| compound | symmetry | method | result |
|---|---|---|---|
| Mo3ScC3 | No. 221 | r2SCAN meta-GGA | unit cell volume (Z = 1) 81.55 Å³; volume per atom 11.65 Å³ |
| cubic arsenic trioxide | - | r2SCAN+rVV10 | unit cell volume 1303 Å³; number of atoms in the cell 80 |
| TbKTe4 | No. 125 | r2SCAN+rVV10 | unit cell volume 402.1 Å³; number of atoms in the cell 12 |
| SnTaS3Se | No. 156 | PBE+D3(BJ) | unit cell volume (Z = 1) 129.0 Å³ |
| InPdLi2 | No. 216 | GGA-PBE | unit cell volume (16 atoms) 263.1 Å³ |
| TlFe6Ge | No. 123 | MACE-MPA-0 (machine-learned potential) | unit cell volume 106.6 Å³; number of atoms in the cell 8; volume per atom 13.33 Å³ |
| NbRuCa2O6 | No. 87 | GGA-PBE | unit cell volume 242.3 Å³; number of formula units Z 2; volume per atom 12.12 Å³ |
| Ba2Ga5Al3 | Ibam | r2SCAN meta-GGA | unit cell volume 906.8 Å³; number of formula units Z 4; volume per atom 22.67 Å³ |
| barium calcium tantalate | No. 194 | GGA-PBEsol | unit cell volume 460.8 Å³; number of atoms in the cell 30 |
| Zn2CdO3 | No. 36 | SevenNet-0 (machine-learned potential) | unit cell volume (Z = 4) 330.8 Å³ |
| titanium dioxide | No. 11 | r2SCAN meta-GGA | unit cell volume 279.4 Å³; number of atoms in the cell 24; volume per atom 11.64 Å³ |
| KBrF2 | No. 12 | GGA-PBEsol | unit cell volume (8 atoms) 191.3 Å³; volume per atom 23.91 Å³ |
| HfScS | No. 129 | SOGGA11 | unit cell volume (6 atoms) 123.0 Å³ |
| IrSrBaO4 | No. 107 | GGA-PBE | unit cell volume 210.9 Å³; number of atoms in the cell 14 |
| TiNi2Zn | Fm-3m | PET-OMat-S (machine-learned potential) | unit cell volume (Z = 4) 201.9 Å³ |
| MgRb4P2 | No. 166 | GGA-PBEsol | unit cell volume (hexagonal axes, 21 atoms) 833.8 Å³; volume per atom 39.71 Å³ |
| PtRh3Ca2Si4 | No. 115 | r2SCAN meta-GGA | unit cell volume (Z = 1) 167.2 Å³ |
| Ga6NP4As | No. 156 | GFN1-xTB (tight binding) | unit cell volume (Z = 1) 254.2 Å³ |
| Na2Li2STe | No. 99 | PBEsol+D3(BJ) | unit cell volume 124.9 Å³; number of formula units Z 1 |
| Rb3AuI2 | Immm | r2SCAN meta-GGA | unit cell volume (12 atoms) 576.1 Å³ |
| Ru2Sr2O7 | No. 36 | r2SCAN meta-GGA | unit cell volume (44 atoms) 566.3 Å³; volume per atom 12.87 Å³ |
| ordered ZnSn0.5Ge0.5O3 | No. 146 | PET-OMAD-S (machine-learned potential) | unit cell volume (hexagonal axes) 312.3 Å³; number of atoms in the cell 30 |
| PdLi2Au4 | No. 71 | HSE06 hybrid DFT | unit cell volume 224.9 Å³; number of formula units Z 2 |
| NbSbO5 | No. 85 | GGA-PBEsol | unit cell volume 188.4 Å³; number of formula units Z 2 |